Formula  Space group  Method  Lattice thermal conductivity in its best direction at 300 K by the Boltzmann equation in HSE06 [W/(m K)]
Cs2RbGaOS2  P2_1/c  DFT-HSE06  0.39